Simulation summary

formula & space group & method & remark & result \\
\hline
monoclinic Sr$_{2}$GdBiO$_{6}$ & P2$_{1}$/c & r2SCAN meta-GGA & - & total magnetic moment per formula unit 0.00 μB \\
monoclinic Cd$_{3}$Zn$_{5}$Br$_{16}$ & C2 & r2SCAN meta-GGA & - & total spin moment per formula unit 0.00 μB \\
LaCo3Cu2 & P6/mmm & r2SCAN meta-GGA & - & total magnetic moment per formula unit 0.00 μB \\
BaNiInO4 & Cc & r²SCAN+U & the magnetic order is undecided & net moment per formula unit 0.00 μB \\
hexagonal Ba$_{5}$CdAl$_{5}$ & P$\bar{6}$m2 & r2SCAN meta-GGA & - & net moment 0.00 μB/formula unit \\
triclinic Ba$_{2}$PbGe$_{2}$O$_{7}$ & P$\bar{1}$ & r²SCAN+rVV10 & - & total magnetic moment 0.00 μB/formula unit \\
tetragonal RaPdH$_{3}$ & I4/mcm & r2SCAN meta-GGA & - & net magnetic moment 0.00 μB per formula unit \\
cubic MnFePd$_{6}$ & Fm$\bar{3}$m & DFT (PBEsol) & another spin order may be lower & magnetic moment 8.86 μB/formula unit \\
tetragonal CaTi$_{2}$Sb$_{2}$O & P4/mmm & r2SCAN meta-GGA & - & net moment 0.00 μB/formula unit \\
orthorhombic SrCaSc$_{2}$O$_{5}$ & Pnma & r2SCAN meta-GGA & - & total spin moment per formula unit 0.00 μB \\
tetragonal Fe$_{2}$Ni$_{3}$Pt & P4/mmm & HSE06 hybrid DFT & doubtful: it relaxed to a cell whose proportions differ from the given one's by over 8%; another spin order may be lower & total magnetic moment per formula unit 9.67 μB \\
FeAlSi & P4/nmm & r2SCAN meta-GGA & - & net magnetic moment 0.00 μB/formula unit \\